Simulation summary

r2SCAN+D3(BJ) run on Ag₂TeBr₆ [R3̄, rhombohedral], R3-ordered, unlike-pair fraction 33% finished: cell volume per atom = 27.2 Å³ per atom
HSE06 run on Mg₆Ge₂Si [Immm, orthorhombic] finished: κL along the highest-κL direction (HSE06, 300 K) = 6.76 W/mK